Within r2SCAN, rhombohedral lithium barium arsenide (Li4BaAs2) (R-3m) is found to have an electron density of states mass of 1.1 m_e, an effective density of conduction states at 300 K of 3e+19 per cm³, a distance to the next conduction band of 1.29 eV, a hole mass of 0.64 m_e, a hole density of states mass of 1.3 m_e and an effective density of valence states at 300 K of 3.7e+19 per cm³.

hexagonal B3F12Np (P6_3/m) was studied in r2SCAN, where its electron density of states mass equals 48 m_e, its effective density of conduction states at 300 K equals 8.4e+21 per cm³, its distance to the next conduction band of its spin equals 0.00 eV, its hole density of states mass equals 38 m_e, its effective density of valence states at 300 K equals 6e+21 per cm³ and its distance to the next valence band of its spin equals 0.00 eV.

Within r2SCAN+rVV10, orthorhombic barium silver neptunium sulfide (Ba2AgNpS5) (Cmc2_1) is found to have an electron density of states mass of 13 m_e, an effective density of conduction states at 300 K of 1.1e+21 per cm³, a distance to the next conduction band of its spin of 0.00 eV, a hole mass of 2.6 m_e, a hole density of states mass of 3.0 m_e and an effective density of valence states at 300 K of 1.3e+20 per cm³.

cubic francium potassium thallium bromide (Fr2KTlBr6) (Fm-3m) was studied in r2SCAN+rVV10, where its electron density of states mass equals 0.44 m_e, its effective density of conduction states at 300 K equals 7.3e+18 per cm³, its distance to the next conduction band equals 3.19 eV, its hole mass equals 2.5 m_e, its hole density of states mass equals 8.8 m_e and its effective density of valence states at 300 K equals 6.5e+20 per cm³.

Within r2SCAN+U, cubic MoO7P2 (Pa-3) is found to have an electron density of states mass of 5.1 m_e, an effective density of conduction states at 300 K of 2.9e+20 per cm³, a distance to the next conduction band of its spin of 0.00 eV, a distance to the conduction bottom of the other spin of 1.16 eV, a hole mass of 12 m_e and a hole density of states mass of 15 m_e.

C4H4O2 (P-1) was studied in r2SCAN+rVV10, where its electron density of states mass equals 8.4 m_e, its effective density of conduction states at 300 K equals 6.1e+20 per cm³, its distance to the next conduction band equals 0.41 eV, its hole mass equals 3.9 m_e, its hole density of states mass equals 7.2 m_e and its effective density of valence states at 300 K equals 4.8e+20 per cm³.

Within r2SCAN, Na2UN3 (C2/m) is found to have an electron density of states mass of 2.7 m_e, an effective density of conduction states at 300 K of 1.1e+20 per cm³, a distance to the next conduction band of 1.56 eV, a hole mass of 1.7 m_e, a hole density of states mass of 2.3 m_e and an effective density of valence states at 300 K of 8.8e+19 per cm³.

Within r2SCAN, tetragonal AmO12P4Rb2 (I-4) is found to have an electron density of states mass of 0.32 m_e, an effective density of conduction states at 300 K of 4.5e+18 per cm³, a distance to the next conduction band of its spin of 1.36 eV, a distance to the conduction bottom of the other spin of 0.11 eV, a hole density of states mass of 19 m_e and an effective density of valence states at 300 K of 2e+21 per cm³.

Within r2SCAN, trigonal sodium lanthanum europium fluoride (NaLaEuF6) (P3) is found to have an electron density of states mass of 32 m_e, an effective density of conduction states at 300 K of 4.6e+21 per cm³, a distance to the next conduction band of its spin of 0.10 eV, a distance to the conduction bottom of the other spin of 0.01 eV and a distance to the next valence band of its spin of 0.00 eV.

orthorhombic rubidium barium uranium selenide (RbBa2USe5) (Immm) was studied in r2SCAN+rVV10, where its electron density of states mass equals 8.4 m_e, its effective density of conduction states at 300 K equals 6.1e+20 per cm³, its distance to the next conduction band of its spin equals 0.00 eV, its hole mass equals 1.2 m_e, its hole density of states mass equals 2.8 m_e and its effective density of valence states at 300 K equals 1.2e+20 per cm³.

Within r2SCAN+rVV10, tetragonal Br2CuO2Sr2 (I4/mmm) is found to have an electron density of states mass of 2.3 m_e, an effective density of conduction states at 300 K of 9e+19 per cm³, a distance to the next conduction band of its spin of 3.80 eV, a hole mass of 0.59 m_e, a hole density of states mass of 2.3 m_e and an effective density of valence states at 300 K of 8.8e+19 per cm³.

Within r2SCAN, monoclinic GeIrS (P2_1/c) is found to have an electron density of states mass of 2.6 m_e, an effective density of conduction states at 300 K of 1.1e+20 per cm³, a distance to the next conduction band of 0.00 eV, a hole mass of 0.46 m_e, a hole density of states mass of 0.52 m_e and an effective density of valence states at 300 K of 9.5e+18 per cm³.